## RbCdIrI4Cl2 (C2)
HSE06 results
average bond length from I to its 2 closest atoms: 2.813 Å